Calculated properties

## TlReO2F4 in P-421m
r2SCAN+rVV10 results
unit cell volume (16 atoms): 278.1 Å³

## ZnTl2SnP4 in I-42m
HISS results
conventional cell volume (16 atoms): 390.0 Å³

## CdCSe3 in R-3c
DFT-LDA results
unit cell volume (hexagonal axes, Z = 6): 655.0 Å³
volume per atom: 21.83 Å³

## Ga7P2N2Sb3 in R3m
DFT (PBEsol) results
conventional cell volume (hexagonal axes, 42 atoms): 875.4 Å³

## BaFe2Cr2O8 in R-3
PBE+U results
cell volume V (hexagonal axes, Z = 3): 523.8 Å³

## In2CoSn in F-43m
DFT (PBEsol) results
unit cell volume: 317.8 Å³
number of atoms in the cell: 16

## RbKCdO2 in I4mm
hybrid DFT (HSE06) results
unit cell volume (10 atoms): 235.8 Å³

## ThSbAs in I4/mmm
r2SCAN+rVV10 results
volume of the unit cell (12 atoms): 318.0 Å³
volume per atom: 26.50 Å³